DFT (r2SCAN) run on O6Sb2Sr [P63/mcm, No. 193] (remark: without LO-TO splitting) finished: top optical phonon = 688 cm⁻¹